Simulation summary

MgSiPBi (I212121) / BEEF-vdW / shear modulus (Hill average) 22.21 GPa / Young's modulus (Hill average) 57.52 GPa / Poisson's ratio (Hill average) 0.295 / longitudinal speed of sound in a polycrystal 4.107 km/s / transverse speed of sound in a polycrystal 2.216 km/s
Ti₂SbS (R3m) / MACE-MPA-0 (machine-learned potential) / shear modulus (Hill average) 46.55 GPa / Young's modulus (Hill average) 119.7 GPa / elastic constant C11 136.0 GPa / elastic constant C12 50.81 GPa / elastic constant C13 80.06 GPa / elastic constant C33 158.3 GPa
RbKCd2P2 (P-3m1) / PET-OMAD-S (machine-learned potential) / shear modulus (Hill average) 20.25 GPa / Young's modulus (Hill average) 49.78 GPa / elastic constant C11 90.25 GPa / elastic constant C12 34.24 GPa / elastic constant C13 8.81 GPa / elastic constant C33 34.06 GPa
ZnPtPd2 (P4/mmm) / PET-OMAD-S (machine-learned potential) / shear modulus (Hill average) 52.24 GPa / Young's modulus (Hill average) 143.3 GPa / elastic constant C11 216.5 GPa / elastic constant C12 167.5 GPa / elastic constant C13 171.9 GPa / elastic constant C33 224.0 GPa
LaRhTl4Si2 (P4/mmm) / PBEsol / shear modulus (Hill average) 16.46 GPa / Young's modulus (Hill average) 45.80 GPa / elastic constant C11 87.85 GPa / elastic constant C12 68.23 GPa / elastic constant C13 59.22 GPa / elastic constant C33 82.54 GPa
SrCa₂WN₄ (Pmn2₁) / PET-MAD-S 1.6 (machine-learned potential) / shear modulus (Hill average) 28.58 GPa / Young's modulus (Hill average) 77.09 GPa / Poisson's ratio (Hill average) 0.349 / longitudinal speed of sound in a polycrystal 5.048 km/s / transverse speed of sound in a polycrystal 2.433 km/s / elastic Debye temperature 313.4 K
SnGe₃Se₂Te₂ (Cm) / PET-OMat-S (machine-learned potential) / shear modulus (Hill average) 18.03 GPa / Young's modulus (Hill average) 45.51 GPa / Poisson's ratio (Hill average) 0.262 / longitudinal speed of sound in a polycrystal 3.138 km/s / transverse speed of sound in a polycrystal 1.781 km/s / elastic Debye temperature 195.6 K
ZrTa₂AlC₂ (P6₃mc) / MACE-MPA-0 (machine-learned potential) / shear modulus (Hill average) 119.9 GPa / Young's modulus (Hill average) 300.1 GPa / elastic constant C11 372.1 GPa / elastic constant C12 119.0 GPa / elastic constant C13 130.7 GPa / elastic constant C33 312.1 GPa
Ta₃Ni (Pm-3n) / EAM (force field) / shear modulus (Hill average) 39.03 GPa / Young's modulus (Hill average) 107.0 GPa / elastic constant C11 274.8 GPa / elastic constant C12 70.50 GPa / elastic constant C44 17.77 GPa / highest zone-centre vibration of the computed cell 241.7 cm⁻¹
BaMgSi (P63/mmc) / MACE-MPA-0 (machine-learned potential) / shear modulus (Hill average) 19.98 GPa / Young's modulus (Hill average) 50.70 GPa / elastic constant C11 81.32 GPa / elastic constant C12 36.04 GPa / elastic constant C13 26.20 GPa / elastic constant C33 32.89 GPa
NaAgTe (P6₃/mmc) / SevenNet-0 (machine-learned potential) / shear modulus (Hill average) 8.18 GPa / Young's modulus (Hill average) 22.42 GPa / elastic constant C11 73.10 GPa / elastic constant C12 55.30 GPa / elastic constant C13 14.73 GPa / elastic constant C33 21.34 GPa
Zr₄RhMn (I422) / PET-OMat-S (machine-learned potential) / shear modulus (Hill average) 11.55 GPa / Young's modulus (Hill average) 33.52 GPa / elastic constant C11 132.0 GPa / elastic constant C12 111.9 GPa / elastic constant C13 94.98 GPa / elastic constant C33 153.8 GPa
AgAuCuNbTe4 (P222) / PET-MAD-S 1.6 (machine-learned potential) / shear modulus (Hill average) 14.52 GPa / Young's modulus (Hill average) 36.93 GPa / Poisson's ratio (Hill average) 0.271 / longitudinal speed of sound in a polycrystal 2.625 km/s / transverse speed of sound in a polycrystal 1.470 km/s / elastic Debye temperature 156.8 K
C17H10N5O8Se4 (P-1) / rVV10 / shear modulus (Hill average) 5.57 GPa / Young's modulus (Hill average) 14.96 GPa / Poisson's ratio (Hill average) 0.342
Fe₃InAl₂ (P4/mmm) / PET-OMat-S (machine-learned potential) / shear modulus (Hill average) 61.16 GPa / Young's modulus (Hill average) 154.4 GPa / elastic constant C11 193.2 GPa / elastic constant C12 91.03 GPa / elastic constant C13 74.05 GPa / elastic constant C33 132.7 GPa
SrMgPd₂Hg (I-4m2), constrained to the SrMgPd₂Zn lattice / PET-MAD-S 1.6 (machine-learned potential) / shear modulus (Hill average) 19.62 GPa / Young's modulus (Hill average) 54.88 GPa / elastic constant C11 100.6 GPa / elastic constant C12 69.88 GPa / elastic constant C13 89.96 GPa / elastic constant C33 155.9 GPa
Na₃Ba₃As₂Bi (P-62m) / PET-OMat-S (machine-learned potential) / shear modulus (Hill average) 19.42 GPa / Young's modulus (Hill average) 47.17 GPa / elastic constant C11 47.89 GPa / elastic constant C12 13.49 GPa / elastic constant C13 16.69 GPa / elastic constant C33 60.53 GPa
MgHg₂ZnTe₄ (P3m1) / PBEsol / shear modulus (Hill average) 13.94 GPa / Young's modulus (Hill average) 37.60 GPa / elastic constant C11 59.95 GPa / elastic constant C12 33.27 GPa / elastic constant C13 27.81 GPa / elastic constant C33 74.51 GPa
TiFe₂Cr (P4/mmm) / MACE-MPA-0 (machine-learned potential) / shear modulus (Hill average) 77.47 GPa / Young's modulus (Hill average) 197.0 GPa / elastic constant C11 224.8 GPa / elastic constant C12 110.1 GPa / elastic constant C13 100.6 GPa / elastic constant C33 220.9 GPa
Ca2MnI6 (R-3) / rev-vdW-DF2 / shear modulus (Hill average) 8.43 GPa / Young's modulus (Hill average) 21.32 GPa / elastic constant C11 35.88 GPa / elastic constant C12 10.11 GPa / elastic constant C13 7.34 GPa / elastic constant C33 20.26 GPa
Fe₇Sn (I4/mmm) / PET-OMat-S (machine-learned potential) / shear modulus (Hill average) 59.35 GPa / Young's modulus (Hill average) 153.8 GPa / elastic constant C11 221.3 GPa / elastic constant C12 48.21 GPa / elastic constant C13 109.2 GPa / elastic constant C33 153.2 GPa
Mg2Zn3O5 (R3m) / PBEsol / shear modulus (Hill average) 42.43 GPa / Young's modulus (Hill average) 115.2 GPa / elastic constant C11 196.8 GPa / elastic constant C12 116.7 GPa / elastic constant C13 90.03 GPa
half-Heusler HfIrBi / PET-OMAD-S (machine-learned potential) / shear modulus (Hill average) 41.58 GPa / Young's modulus (Hill average) 112.5 GPa / elastic constant C11 182.3 GPa / elastic constant C12 99.98 GPa / elastic constant C44 41.86 GPa / Poisson's ratio (Hill average) 0.353
KNa₂P (Pmmn) / PET-OMAD-S (machine-learned potential) / shear modulus (Hill average) 10.77 GPa / Young's modulus (Hill average) 26.90 GPa / Poisson's ratio (Hill average) 0.249 / longitudinal speed of sound in a polycrystal 4.299 km/s / transverse speed of sound in a polycrystal 2.486 km/s / elastic Debye temperature 271.7 K
Cd₂Zn₄SOTe₄ (C2) / SevenNet-l3i5 (machine-learned potential) / shear modulus (Hill average) 15.87 GPa / Young's modulus (Hill average) 42.94 GPa / highest zone-centre vibration of the computed cell 369.3 cm⁻¹ / energy of mixing from CdZn2STe2 and CdZn2OTe2 in the Imm2 structure -3.284 meV/atom / Poisson's ratio (Hill average) 0.353 / longitudinal speed of sound in a polycrystal 3.563 km/s
IrPtCu₂Al₄ (P3m1) / PET-OMat-S (machine-learned potential) / shear modulus (Hill average) 48.57 GPa / Young's modulus (Hill average) 131.1 GPa / elastic constant C11 225.9 GPa / elastic constant C12 118.4 GPa / elastic constant C13 91.58 GPa / elastic constant C33 252.3 GPa
TaCu₈ (I4/mmm) / EAM (force field) / shear modulus (Hill average) 49.78 GPa / Young's modulus (Hill average) 130.2 GPa / elastic constant C11 170.5 GPa / elastic constant C12 46.95 GPa / elastic constant C13 107.2 GPa / elastic constant C33 185.1 GPa
CoNiCu (P4/nmm) / MACE-MPA-0 (machine-learned potential) / shear modulus (Hill average) 89.37 GPa / Young's modulus (Hill average) 231.4 GPa / elastic constant C11 315.4 GPa / elastic constant C12 79.99 GPa / elastic constant C13 152.4 GPa / elastic constant C33 296.5 GPa
NaIrS₂ (P-3m1) / PET-MAD-S 1.6 (machine-learned potential) / shear modulus (Hill average) 44.58 GPa / Young's modulus (Hill average) 111.8 GPa / elastic constant C11 161.1 GPa / elastic constant C12 52.66 GPa / elastic constant C13 41.34 GPa / elastic constant C33 107.1 GPa
HfTi₃Pt₆Ni₆ (Fmm2) / MACE-MPA-0 (machine-learned potential) / shear modulus (Hill average) 108.8 GPa / Young's modulus (Hill average) 280.8 GPa / highest zone-centre vibration of the computed cell 245.8 cm⁻¹ / energy of mixing from Ti2Pt3Ni3 and Hf2Pt3Ni3 in the Pmmm structure 6.955 meV/atom / Poisson's ratio (Hill average) 0.290 / longitudinal speed of sound in a polycrystal 5.168 km/s
TaPtAl (F-43m) / HSE06 / shear modulus (Hill average) 92.60 GPa / Young's modulus (Hill average) 239.6 GPa / elastic constant C11 287.8 GPa / elastic constant C12 146.2 GPa / elastic constant C44 110.8 GPa / Poisson's ratio (Hill average) 0.293
Mg₂AgF₅ (Cmcm) / PET-MAD-S 1.6 (machine-learned potential) / shear modulus (Hill average) 30.83 GPa / Young's modulus (Hill average) 81.55 GPa / Poisson's ratio (Hill average) 0.323 / longitudinal speed of sound in a polycrystal 5.265 km/s / transverse speed of sound in a polycrystal 2.694 km/s / elastic Debye temperature 389.4 K